monoclinic ordered ZnSiAs1.5P0.5 [C2, monoclinic] by DFT (r2SCAN) → isochoric heat capacity (50 K) 21.6 J/(mol K), isochoric heat capacity (100 K) 48.4 J/(mol K), isochoric heat capacity (200 K) 77.2 J/(mol K), isochoric heat capacity (298 K) 88.0 J/(mol K), isochoric heat capacity (600 K) 96.4 J/(mol K), isochoric heat capacity (1000 K) 98.4 J/(mol K)